Calculated properties

Crystal	Symmetry	Theory	Result
KMn4AsTe3	Amm2	r2SCAN+rVV10	conventional cell volume 544.0 Å³; number of formula units Z 2
L12 Ag<sub>3</sub>In	-	PET-MAD-S 1.6 (machine-learned potential)	conventional cell volume (4 atoms) 73.78 Å³
YIn(PO<sub>4</sub>)<sub>2</sub>	I-4m2	r2SCAN	conventional cell volume 276.5 Å³; number of atoms in the cell 24; volume per atom 11.52 Å³
WS<sub>2</sub>	P6<sub>3</sub>/mmc	HSE06+D3	conventional cell volume (6 atoms) 100.5 Å³